Simulation summary

Task: estimate the r²SCAN result for Al4CO4 (space group I-4).
Answer: unit-cell volume 209.7 Å³, number of atoms in the cell 18 and volume per atom 11.65 Å³

Q: What does r²SCAN give for PtAl (space group I41/amd)?
A: The unit-cell volume (8 atoms) is 115.8 Å³.

Q: What does GGA-PBEsol give for Ca4AlSn3 (space group I4/mcm)?
A: The unit-cell volume (Z = 4) is 859.7 Å³.

Q: What does r²SCAN give for HfTiRu$_{2}$ (space group Fm-3m)?
A: The unit-cell volume is 250.7 Å³ and the number of formula units Z is 4.